r2SCAN gives SrNi2Al9 (space group P6/mmm) a unit cell volume of 210.0 Å³ and a number of atoms in the cell of 12.
PBE gives ZnAl$_{2}$PbO$_{6}$ (space group P$\bar{6}$m2) a unit cell volume of 119.3 Å³ and a number of formula units Z of 1.
PBEsol predicts that Cd$_{2}$Hg$_{2}$ZnS$_{5}$ (space group Imm2) has a unit cell volume of 477.3 Å³ and a number of formula units Z of 2.
PBEsol predicts that Sc$_{2}$GeTe (space group P6$_{3}$/mmc) has a unit cell volume of 179.7 Å³ and a number of atoms in the cell of 8.
PET-MAD-S 1.6 (machine-learned potential) gives CsRbGeBrCl3 (space group Imm2) a unit cell volume of 485.2 Å³ and a number of atoms in the cell of 14.
r2SCAN predicts that CuMnInSe2 (space group Cm) has a cell volume of 227.2 Å³ and a number of atoms in the cell of 10.
MACE-MPA-0 (machine-learned potential) predicts that ZrSc$_{3}$Co$_{8}$Al$_{4}$ (space group Pm$\bar{3}$m) has a conventional cell volume (Z = 1) of 216.9 Å³.
LAK predicts that NiTa (space group P4/nmm) has a cell volume V (Z = 2) of 59.73 Å³ and a volume per atom of 14.93 Å³.
BEEF-vdW gives La$_{2}$O$_{2}$Te (space group I4/mmm) a cell volume V (10 atoms) of 228.9 Å³.
r2SCAN gives Mg$_{2}$Zn$_{3}$SeS$_{4}$ (space group Cm) a volume of the conventional unit cell of 427.8 Å³ and a number of formula units Z of 2.
r2SCAN predicts that Ra$_{2}$CuCd (space group R3m) has a unit cell volume (hexagonal axes) of 528.0 Å³ and a number of formula units Z of 3.
PBEsol gives NbCoSi (space group P4/nmm) a volume of the unit cell of 79.21 Å³ and a number of atoms in the cell of 6.
r2SCAN+D3(BJ) gives Cl (space group Cmce) a unit-cell volume of 208.0 Å³ and a number of atoms in the cell of 8.
SevenNet-0 (machine-learned potential) gives baddeleyite-type TiO$_{2}$ a cell volume (Z = 4) of 119.1 Å³.
PBEsol predicts that GaAlBN$_{3}$ (space group P3m1) has a cell volume (6 atoms) of 55.55 Å³ and a volume per atom of 9.258 Å³.
PBEsol predicts that chalcopyrite ZnSiAs$_{2}$ (space group I$\bar{4}$2d) has a conventional cell volume of 342.1 Å³, a number of atoms in the cell of 16 and a volume per atom of 21.38 Å³.